Calculated properties

According to r2SCAN, Zr₂InGa₅ intermetallic in I4/mmm has a conventional cell volume of 288.6 Å³ and a number of formula units Z of 2.
At the PBEsol level, sodium calcium phosphide (NaCaP) in P6̄2m shows a conventional cell volume of 200.0 Å³ and a number of formula units Z of 3.
At the r2SCAN+U+rVV10 level, MnCs₂I₂Cl₂ in C2/m shows a conventional cell volume (14 atoms) of 530.2 Å³.
At the PBEsol level, ScSr₂O₃F in P4/nmm shows a conventional cell volume (Z = 2) of 208.3 Å³.
According to HSE06, bismuth gold telluride (BiAuTe₂) in R3̄m has a conventional cell volume (hexagonal axes, Z = 3) of 471.9 Å³.
According to r2SCAN+rVV10, magnesium indium phosphide (MgIn₂P₄) in I4̄2d has a conventional cell volume (Z = 4) of 679.0 Å³.
According to r2SCAN, Hf₅Fe₂Cu intermetallic in P3m1 has a conventional cell volume (80 atoms) of 1425 Å³ and a volume per atom of 17.81 Å³.
According to PBEsol, indium gallium aluminum nitride (In₂GaAl₂N₅) in I4̄m2 has a conventional cell volume of 249.8 Å³ and a number of atoms in the cell of 20.